DFT results

## Cs2PbF6 (cesium lead fluoride) in P-3m1, at 3 GPa
DFT-PBEsol results
lowest optical phonon at the zone centre (negative if imaginary): 71.50 cm⁻¹
mean electronic relative permittivity: 2.658
long-wavelength refractive index (mean over directions): 1.630

## LiAuGe2 (lithium gold germanide) in P-6m2
SOGGA results
lowest optical phonon at the zone centre (negative if imaginary): -60.29 cm⁻¹

## Na2LiTlI4 (sodium lithium thallium iodide) in Cmmm
DFT-r2SCAN results
lowest optical phonon at the zone centre (negative if imaginary): 33.73 cm⁻¹
mean electronic relative permittivity: 3.891
long-wavelength refractive index (mean over directions): 1.973

## Al2As6BGa3 in P3m1
DFT (LDA) results
lowest optical phonon at the zone centre (negative if imaginary): 40.41 cm⁻¹

## chalcopyrite-type CuN2P, -2.4% biaxial strain in the (110) plane, other dimensions held
DFT-PBEsol results
lowest optical phonon at the zone centre (negative if imaginary): 116.9 cm⁻¹
mean electronic relative permittivity: 6.819
long-wavelength refractive index (mean over directions): 2.611

## D03 AlCu3, +1.5% uniaxial strain along [111]
BLYP results
lowest optical phonon at the zone centre (negative if imaginary): 123.6 cm⁻¹

## K2NaBi in P63/mmc
MACE-MPA-0 (machine-learned potential) results
lowest optical phonon at the zone centre (negative if imaginary): 30.75 cm⁻¹

## As3ScTe6 in R3m
DFT (LDA) results
lowest optical phonon at the zone centre (negative if imaginary): 21.46 cm⁻¹

## Al2In2N3Sb in Pm, +3% biaxial strain in the (100) plane
DFT-PBEsol results
lowest optical phonon at the zone centre (negative if imaginary): 63.23 cm⁻¹

## Cd5HgSe3Te3 in P3m1
DFT-PBEsol results
lowest optical phonon at the zone centre (negative if imaginary): 16.84 cm⁻¹
mean lattice thermal conductivity at 300 K: 1.851 W/(m K)
mean lattice thermal conductivity at 300 K with a single isotope of each element: 1.865 W/(m K)

## Ge3Pt2Si in P3m1
optB88-vdW results
lowest optical phonon at the zone centre (negative if imaginary): 26.40 cm⁻¹

## intermetallic RhPt3Zn4 in P4/mmm
DFT-HSE06 results
lowest optical phonon at the zone centre (negative if imaginary): 75.52 cm⁻¹